First-principles data

[r2SCAN] CoAsS (space group P213) (remark: signs depend on the cell's orientation): piezoelectric tensor component e14 = -0.13 C/m2
[PET-OMat-S (machine-learned potential)] AuMn2CrN (space group No. 123): bulk modulus B_0 = 136 GPa
[r2SCAN] Ce2O2Se (space group Pnnm): formation energy from the elements = -3.3 eV atom⁻¹
[r²SCAN with hybrid band edges] ML WS2 covered by a-Tm2O3 (remark: a learned potential made the glass; this method failed its lab check; 4f levels left out): electron injection barrier = 2.866 eV